{"formula": "Ag2BrCl", "sg": "P4/mmm", "xc": "GFN1-xTB (tight binding)", "unit-cell volume [Å³]": 94.10, "number of atoms in the cell": 4}
{"formula": "Al1 Bi1 C2 Cd2 Ti4", "sg": "P-3m1", "xc": "r²SCAN+rVV10", "unit-cell volume [Å³]": 330.0, "number of atoms in the cell": 20, "volume per atom [Å³]": 16.50}